Simulation summary

compound	space group	theory	result
NaPRb2	P63/mmc	DFT-r2SCAN	conventional cell volume (8 atoms) 271.1 Å³
Cu4InLu	F-43m	PET-MAD-S 1.6 (machine-learned potential)	unit cell volume (Z = 4) 356.2 Å³; volume per atom 14.84 Å³
Ba2Mo2NO5	P4/mmm	DFT-r2SCAN	cell volume V 131.7 Å³; number of formula units Z 1; volume per atom 13.17 Å³
LaFe2Si2	I4/mmm	DFT-PBE	unit cell volume 164.1 Å³; number of atoms in the cell 10
InPd	P63/mmc	DFT-r2SCAN	unit cell volume 80.96 Å³; number of formula units Z 2
BaO2Rb2	P21/c	DFT-r2SCAN	unit-cell volume (20 atoms) 517.6 Å³
LaSCl	P4/nmm	DFT-PBEsol	volume of the conventional unit cell (Z = 2) 136.9 Å³
MnO6Sr2Ta	I4/m	DFT-r2SCAN	unit-cell volume (Z = 2) 249.6 Å³; volume per atom 12.48 Å³
MgSr3Zn2	P4/mmm	DFT-r2SCAN	volume of the unit cell 190.0 Å³; number of atoms in the cell 6
LaNbO6Pt	P21/c	DFT-r2SCAN	volume of the conventional unit cell 465.1 Å³; number of atoms in the cell 36
BaO (baria)	P4/nmm	r²SCAN+rVV10	volume of the conventional unit cell 78.98 Å³; number of atoms in the cell 4
RbSe4TlY2	P-6m2	DFT-PBEsol	conventional cell volume (Z = 1) 229.1 Å³; volume per atom 28.64 Å³
GaPd2Sb	Pmn21	DFT-PBE	unit cell volume 149.3 Å³; number of formula units Z 2
Nb2PtS6	C2/m	r²SCAN+D3(BJ)	unit cell volume (18 atoms) 345.7 Å³
S3Te	R-3c	DFT-PBEsol	cell volume (hexagonal axes) 482.8 Å³; number of atoms in the cell 24
ZnInGaO4 (IGZO)	R3m	DFT-r2SCAN	volume of the conventional unit cell (hexagonal axes) 244.4 Å³; number of atoms in the cell 21